Q: What does r²SCAN give for F in an interstitial position in rhombohedral Sc8C3N (space group R-3m)?
A: The binding energy of a single interstitial F atom is 5.91 eV, the partial atomic volume of a single added F atom is -2.6 Å³ and the change in total magnetic moment of the cell on adding one F atom is 0.00 μB.